CuAu-I ordered InGaAs2 was studied in hybrid HSE06, Reuss's bound at 300 K, where its HSE06 bulk modulus (Reuss average) at room temperature equals 62.4 GPa.